DFT results

formula & space group & theory & peak figure of merit with holes at 600 K for the lattice scaled from 300 K \\
\hline
ZrNF & P2$_1$/c & derived from AMSET without the carriers' screening of phonons (r²SCAN's bands fitted to HSE06's, with spin-orbit coupling), and from the phonons' Boltzmann equation (r²SCAN) & 0.228 \\